When cubic ZnSe(100) on a cubic GaP(100) substrate, coincidence cell 2 is calculated with r2SCAN+rVV10 with HSE06 band edges, the valence-band edge of ZnSe above that of GaP is -0.13 eV.
When the (0001) lambda-MoFe2 surface (outermost layer half a layer of Fe, subsurface Mo) is calculated with r2SCAN, the displacement of surface iron atoms away from the middle of the slab is -0.08 Å.
When InSnZnOx glass (In:Sn:Zn = 69:21:10) is calculated with r2SCAN+rVV10 (remark: a learned potential made the glass), the ρ is 6.73 g/cm3.
When InGa2BAs4 (space group R3m, No. 160) ((0001) plane strained biaxially by -0.8%) is calculated with r2SCAN, the average volume per atom is 22 A^3/atom.